Compound; Symmetry; Theory; Optical reflectivity R at 450 nm [%]; Optical reflectivity R at 550 nm [%]; Optical reflectivity R at 633 nm [%]; Optical reflectivity R at 650 nm [%]
TbNiAl; P-62m; r²SCAN; 54; 55; 52; 52
PdAl3; Pnma, #62; r²SCAN; 62; 60; 58; 58
Ag2Zn; C2/m, #12; r²SCAN; 62; 83; 89; 89
La4Sb3Te; I4/mmm, #139; r2SCAN+rVV10; 36; 36; 35; 35
Y3Ni4Ga4; Immm, #71; r²SCAN; 50; 58; 63; 63
SrMg2Ir2B; P4/mmm, #123; r²SCAN; 36; 31; 45; 46
SrIrSi2; Cmcm, #63; r²SCAN; 41; 43; 46; 48
TiVFe4; F-43m, #216; r²SCAN; 53; 62; 65; 64
ordered TiGa1.5Al1.5; Pmmm, #47; r²SCAN; 49; 49; 44; 44
La2PtCu2; C2/m, #12; r²SCAN; 42; 46; 57; 59
Pd5PtSn4; Immm, #71; r²SCAN; 52; 55; 52; 53
LaNiAuSn2; P4/nmm, #129; r²SCAN; 43; 51; 50; 50
KPdSb2; R3m, #160; r2SCAN+rVV10; 43; 48; 45; 45
Zr2AlSn; P21/m, #11; r²SCAN; 43; 48; 49; 49
Ag2Zn6Ga3; P-1, #2; r²SCAN; 78; 79; 80; 81
CaAg3In2; Cmcm, #63; r²SCAN; 69; 72; 72; 71